DFT results

- magnesium fluoride (100) on a copper (110) substrate: r²SCAN+rVV10 (remark: an idealized interface; this method failed its lab check) inverse interface capacitance 1/C_i (ions relaxed) -2.6 m²/F, ΔEOT (relaxed ions) -0.9 Å
- triclinic HZO (001) on a tungsten disilicide (001) substrate: r²SCAN+rVV10 (remark: an idealized interface; this method failed its lab check) inverse interface capacitance 1/C_i (ions relaxed) 0.2 m²/F, ΔEOT (relaxed ions) 0.1 Å